Simulation summary

crystal & symmetry & case & functional & remark & result \\
\hline
rhombohedral Co4 Rh3 & #160 & (11-20) surface plane, 3.9 Å thin film & r2SCAN & doubtful & surface energy per unit area 2.4 J/m² \\
OsOI2 & Immm & - & HSE06+D3(BJ) & - & mean atomic volume 23 A^3/atom \\
a-Y$_{0.9}$La$_{0.1}$O$_{1.5}$ in contact with 4H-SiC & - & - & r2SCAN with hybrid band edges & a learned potential made the glass; this method failed a lab check: barrier for electrons & conduction band offset (Y$_{0.9}$La$_{0.1}$O$_{1.5}$ relative to 4H-SiC) -0.086 eV \\
EuB3O6 & C2/c & - & PBEsol+U & - & wavenumber ν̃ of the most intense IR line 1401 cm⁻¹; intensity of the strongest infrared line 2457 km/mol; total intensity of the IR-active modes 10075 km/mol; highest polar LO phonon frequency 1547 cm⁻¹ \\